{"formula": "C8H8BrNTe2", "sg": "P21", "xc": "rVV10", "mean distance from the Te site to its first shell of neighbours [Å]": 2.119}